crystal  space group  method  remark  result
HfZrB4  P6/mmm  AM05  -  cell volume 59.24 Å³; number of formula units Z 1
CsHg2  Imma  r2SCAN+rVV10  -  unit cell volume (12 atoms) 431.0 Å³
NaLiZn2I6  Cm  r2SCAN+D3(BJ)  -  unit cell volume 683.9 Å³; number of formula units Z 2
Mn2FePtNi2  P4mm  GGA-PBEsol  -  unit cell volume 74.01 Å³; number of formula units Z 1; volume per atom 12.34 Å³
Lu12Sb3PO28  C2/m  r2SCANh  -  conventional cell volume 1072 Å³; number of atoms in the cell 88; volume per atom 12.18 Å³
Ba2AgAuAs2  P-6m2  r²SCAN  -  unit cell volume 166.1 Å³; number of atoms in the cell 6
Pb5SnS4Se2  P-3m1  LC-ωPBE  -  conventional cell volume 320.9 Å³; number of formula units Z 1
Mg3ZrCu2Hg2  P4mm  r²SCAN  -  unit cell volume 145.2 Å³; number of formula units Z 1
CsInF3  Fm-3m  r2SCAN+rVV10  -  volume of the unit cell 810.0 Å³; number of formula units Z 8; volume per atom 20.25 Å³
Mg3Mn2SnBr18  P-1  GGA-PBEsol  doubtful: it relaxed to a cell whose proportions differ from the given one's by over 8%  volume of the conventional unit cell 626.2 Å³; number of formula units Z 1; volume per atom 26.09 Å³
CaLa8Ru27Si17C  Cm  r²SCAN  -  conventional cell volume 1772 Å³; number of atoms in the cell 108
HfFeIrAl  F-43m  GGA-PBEsol  -  unit cell volume 229.0 Å³; number of atoms in the cell 16
FeB-type hafnium monosilicide  -  GGA-PBEsol  -  cell volume V 133.4 Å³; number of atoms in the cell 8
Mn3Ni  Pmm2  r²SCAN  -  unit cell volume 52.16 Å³; number of formula units Z 1
AgCoGaO3  Pmn2_1  GGA-PBE  -  cell volume V 144.2 Å³; number of formula units Z 2
BaCaYNbO6  F-43m  MACE-MPA-0 (machine-learned potential)  -  unit-cell volume (Z = 4) 607.6 Å³
CaFCl  F-43m  PET-OMAD-S (machine-learned potential)  -  unit cell volume (Z = 4) 229.7 Å³
Sr2GeI6  R-3m  DFT-LDA  -  cell volume V (hexagonal axes, Z = 3) 1046 Å³
cubic Laves phase LaOs2  -  r²SCAN  -  cell volume (24 atoms) 461.0 Å³; volume per atom 19.21 Å³
Mg2PtAg  Cmmm  r2SCAN+SOC  -  volume of the conventional unit cell 132.0 Å³; number of formula units Z 2
TaCuSi  Pnma  r²SCAN  -  unit cell volume 165.1 Å³; number of formula units Z 4
AuCu3-type MgPd3  -  r²SCAN  -  conventional cell volume 60.76 Å³; number of formula units Z 1; volume per atom 15.19 Å³
NiInSn  Ima2  SG4  -  conventional cell volume (Z = 4) 216.6 Å³
ZrAuAl  F-43m  PET-MAD-S 1.6 (machine-learned potential)  -  volume of the unit cell (12 atoms) 249.3 Å³; volume per atom 20.78 Å³
CSi3  Cmcm  GGA-PBEsol  -  volume of the conventional unit cell 234.8 Å³; number of formula units Z 4
ZnSc2InN  P4/mmm  HSE  -  unit cell volume 84.06 Å³; number of atoms in the cell 5
KLi2As  Pmmn  GGA-PBEsol  -  unit cell volume 182.6 Å³; number of atoms in the cell 8
Zn3In  I4/mmm  AM05  -  unit cell volume (8 atoms) 131.0 Å³; volume per atom 16.38 Å³
KInSe2  C2/c  vdW-DF3-opt2  it relaxed far from the starting structure  unit cell volume (64 atoms) 2016 Å³
Cu12Al3Ag  C2/m  r²SCAN  -  conventional cell volume 394.6 Å³; number of formula units Z 2
Sn2PtS2Se4  Cm  PBE+D3(BJ)  -  unit-cell volume 411.9 Å³; number of formula units Z 2
In5GaN2As4  Cm  PET-OMAD-S (machine-learned potential)  -  volume of the unit cell 541.9 Å³; number of formula units Z 2; volume per atom 22.58 Å³